DFT results

PET-MAD-S 1.6 (machine-learned potential) gives CaZn₂Si (R-3m) a lowest optical phonon at the zone centre (negative if imaginary) of 33.79 cm⁻¹.
HSE06+D3 predicts that PbBrI (R-3m) has a volume of 40.6 Å³/atom.
r²SCAN-L predicts that Ti₆Ga₂C (P4/mmm) has a density of states within about 0.2 eV of the Fermi level of 1.018 states/eV per atom.
r²SCAN with HSE06 band edges gives Fᵢ in CaIn₂F₈ (C2/m) a transition level above valence band (+1/0) of 1.25 eV, a transition level below conduction band (+1/0) of 5.65 eV, a transition level above valence band (0/-1) of 2.77 eV and a transition level below conduction band (0/-1) of 4.12 eV.